Calculated properties

## AgAu2Sb [P4/mmm, tetragonal]
DFT-LDA results
DOS near E_F (about ±0.2 eV): 0.319 states/eV per atom
average Fermi velocity: 10.02 10⁵ m/s

## GaNb2Ti [P4_2/mmc, tetragonal]
BEEF-vdW results
DOS near E_F (about ±0.2 eV): 1.426 states/eV per atom

## AlGeSc, thin (100)-oriented layer, roughly 8 angstroms thick, using the ordered phase's crystallographic axes, outermost aluminum atoms replaced by thallium
SCAN+rVV10 results
DOS near E_F (about ±0.2 eV): 0.487 states/eV per atom

## AuC2Hf4P [P-6m2, hexagonal]
HSE06 hybrid DFT results
DOS near E_F (about ±0.2 eV): 0.340 states/eV per atom

## Ba2NiO4(0 0 1) surface [I4/mmm, tetragonal], 12.9 Å thick film
DFT (PBEsol) results
DOS near E_F (about ±0.2 eV): 0.983 states/eV per atom

## CaGa2MgNi [P4/mmm, tetragonal]
r2SCAN meta-GGA results
DOS near E_F (about ±0.2 eV): 0.452 states/eV per atom

## GaO3V [P6_3/mmc, hexagonal]
r2SCAN meta-GGA results
remark: doubtful: the run may have ended in a false, metastable or unconverged electronic or spin state
DOS near E_F (about ±0.2 eV): 0.947 states/eV per atom
degree of spin polarisation around E_F: 100 %
largest local spin magnetic moment μ_spin: 1.931 μ_B

## Ag4AuNi [P4/mmm, tetragonal]
DFT (PBEsol) results
DOS near E_F (about ±0.2 eV): 0.507 states/eV per atom